Simulation summary

Task: estimate the HSE06 result for Al1 Ga2 Ir3 (space group #123) (remark: doubtful: the average over energy may be far from the value at the Fermi level itself, and can even change the other way).
Answer: density of states within about 0.4 eV of the Fermi energy 0.259 states/eV per atom

Task: estimate the r2SCAN + SOC result for free holes in bismuth telluride (space group #160) (remark: The undoped crystal's own electrons and holes change the coefficient by 10 μV/K or more up to 10¹⁸ per cm³ at 300 K, up to 10²⁰ at 600 K and up to 10²⁰ at 900 K, and the second set's often at heavier doping and lower temperature too. Those values, of which some even have their sign reversed, hang on the gap, and on giving electrons and holes the same relaxation time. r2SCAN usually makes a gap too narrow. HSE06 gives these bands a gap of 0.25 eV).
Answer: thermoelectric power at 900 K and a carrier density of 1e+18 cm⁻³ -47 uV/K, thermoelectric power at 900 K and a carrier density of 1e+19 cm⁻³ -17 uV/K, thermoelectric power at 900 K and a carrier density of 1e+20 cm⁻³ 203 uV/K and thermoelectric power at 900 K and a carrier density of 1e+21 cm⁻³ 161 uV/K

Q: What does r2SCAN give for Cu1 Rh1 Y1 (space group #63)?
A: The DOS(EF) is 0.44 per eV per atom.

Q: What does r2SCAN give for Ba1 Co1 La2 (space group #160)?
A: The ΔEf is 0.05 eV atom⁻¹.

Q: What does r2SCAN+U give for Mn1 O6 Sr2 Te1 (space group #87) (remark: has imaginary modes; without LO-TO splitting)?
A: The highest-frequency Γ mode without LO–TO splitting is 686 cm-1.

Q: What does r2SCAN+U+rVV10 give for Cd2MnBr6 (space group P-31m)?
A: The effective mass of holes in the a–b plane is 3.9 mₑ and the c-axis hole effective mass is 3.2 mₑ.

Task: estimate the r2SCAN result for La3AcZr4O14 (space group R-3m).
Answer: avg. Bader charge (La) 2.17 e, avg. Bader charge (Ac) 2.28 e, avg. Bader charge (Zr) 2.68 e and avg. Bader charge (O) -1.40 e

Task: estimate the r2SCAN result for Mn3 Nb2 Ni1(0001) surface (space group #194) (Ni termination above Nb and, on the other side, Nb termination above 3 Mn).
Answer: mean surface excess energy per unit area 2.76 J m⁻² and average of the principal surface stresses (mean of both faces, tension positive) -0.7 N/m